## AgInMg₂S₄ (space group Cm)
r²SCAN results
single-crystal elastic constant C44: 16.1 GPa
single-crystal elastic constant C55: 18.1 GPa
single-crystal elastic constant C66: 15.4 GPa
single-crystal elastic constant C15: 4.2 GPa
single-crystal elastic constant C25: -1.0 GPa
single-crystal elastic constant C35: 0.5 GPa

## β-Cu2P2O7 (space group C2/m)
r²SCAN results
single-crystal elastic constant C11: 115 GPa
single-crystal elastic constant C12: 43.8 GPa
single-crystal elastic constant C13: 74.9 GPa
single-crystal elastic constant C22: 285 GPa
single-crystal elastic constant C23: 133 GPa
single-crystal elastic constant C33: 223 GPa

## Ga₂O₈Si₂Sr feldspar
r²SCAN results
single-crystal elastic constant C46: 5.1 GPa

## CaZn2GaGe (space group Imm2)
r²SCAN results
single-crystal elastic constant C11: 117 GPa
single-crystal elastic constant C12: 39.7 GPa
single-crystal elastic constant C13: 32.9 GPa
single-crystal elastic constant C22: 116 GPa
single-crystal elastic constant C23: 33.8 GPa
single-crystal elastic constant C33: 153 GPa

## Cu₄HfPd (space group F-43m)
r²SCAN results
single-crystal elastic constant C11: 272 GPa
single-crystal elastic constant C12: 126 GPa
single-crystal elastic constant C44: 66.9 GPa

## Sc₄SeTe₅ (space group C2/m)
r2SCAN+rVV10 results
single-crystal elastic constant C46: -3.9 GPa

## NiV2O6·4H2O (space group C2/c)
r2SCAN+U results
remark: elastically unstable
single-crystal elastic constant C46: -14.7 GPa

## CrGaIn₂O₆ (space group R3)
r2SCAN+U results
single-crystal elastic constant C11: 352 GPa
single-crystal elastic constant C12: 167 GPa
single-crystal elastic constant C13: 122 GPa
single-crystal elastic constant C33: 250 GPa
single-crystal elastic constant C44: 85.7 GPa
single-crystal elastic constant C14: 9.5 GPa

## CdO₁₀P₂V₂ (space group Fdd2)
r2SCAN+U results
single-crystal elastic constant C11: 181 GPa
single-crystal elastic constant C12: 79.3 GPa
single-crystal elastic constant C13: 98.2 GPa
single-crystal elastic constant C22: 205 GPa
single-crystal elastic constant C23: 94.2 GPa
single-crystal elastic constant C33: 276 GPa

## AsCoLi (space group P4/nmm)
r²SCAN results
single-crystal elastic constant C11: 140 GPa
single-crystal elastic constant C12: 15.9 GPa
single-crystal elastic constant C13: 35.7 GPa
single-crystal elastic constant C33: 99.7 GPa
single-crystal elastic constant C44: 25.0 GPa
single-crystal elastic constant C66: 62.4 GPa

## Gd₂MoO₁₂Se₃ (space group P-1)
r²SCAN results
single-crystal elastic constant C44: 18.3 GPa
single-crystal elastic constant C55: 30.1 GPa
single-crystal elastic constant C66: 47.1 GPa
single-crystal elastic constant C14: 0.9 GPa
single-crystal elastic constant C15: 7.7 GPa
single-crystal elastic constant C16: -13.4 GPa

## Al₂Ca₃Pt₇ (space group R-3m)
r²SCAN results
single-crystal elastic constant C11: 236 GPa
single-crystal elastic constant C12: 91.3 GPa
single-crystal elastic constant C13: 92.1 GPa
single-crystal elastic constant C33: 250 GPa
single-crystal elastic constant C44: 49.9 GPa
single-crystal elastic constant C14: 12.7 GPa